DFT results

r2SCAN with HSE06 band edges gives Pt on the Mg site in La₂MgPtO₆ [P2₁/c, no. 14] an emission bandwidth at 300 K for electron capture by a center of charge +2 of 0.44 eV.
GGA-PBEsol gives Mn₈SeTe₇ [P3m1, no. 156] (remark: not the ground state) a lowest zone-centre optic mode frequency (negative when imaginary) of 14.81 cm-1.